When WTa5Al2 (space group P-4m2, no. 115) is calculated with LDA, the volume of the unit cell (Z = 1) is 130.2 Å³ and the volume per atom is 16.28 Å³.
We ran TPSS on NaClF (space group I4/mmm, no. 139) and found that its volume of the unit cell (12 atoms) is 216.8 Å³.
We ran SevenNet-0 (machine-learned potential) on NaScBi2O6 (space group R3, no. 146) and found that its volume of the unit cell (hexagonal axes, Z = 3) is 435.4 Å³.
When WC (space group Fm-3m, no. 225) is calculated with SCAN, the volume of the unit cell is 82.11 Å³, the number of formula units Z is 4 and the volume per atom is 10.26 Å³.
When NbPtCuNi3 (space group R3m, no. 160) is calculated with SevenNet-0 (machine-learned potential), the volume of the unit cell (hexagonal axes) is 228.0 Å³, the number of formula units Z is 3 and the volume per atom is 12.66 Å³.
When Ag2ZnO2 (space group C2/c, no. 15) is calculated with r2SCAN, the volume of the unit cell is 332.0 Å³ and the number of atoms in the cell is 20.
We ran rev-vdW-DF2 on TiTaSb (space group I4/mmm, no. 139) and found that its volume of the unit cell is 232.6 Å³ and its number of formula units Z is 4.
When In2SeMoO8 (space group Cmmm) is calculated with PBEsol, the volume of the unit cell (Z = 2) is 289.5 Å³ and the volume per atom is 12.06 Å³.
When Ta5Si (space group R-3m, no. 166) is calculated with PBEsol, the volume of the unit cell (hexagonal axes, 18 atoms) is 311.9 Å³.
We ran r2SCAN on ThHf2O6 (space group P21/c, no. 14) and found that its volume of the unit cell (Z = 2) is 229.9 Å³.
When C12H6N4 (space group P-1) is calculated with r2SCAN+rVV10, the volume of the unit cell is 226.4 Å³ and the number of formula units Z is 1.
When Rb3KPt3Si12P8 (space group Pm-3n) is calculated with r2SCAN, the volume of the unit cell is 1071 Å³ and the number of formula units Z is 2.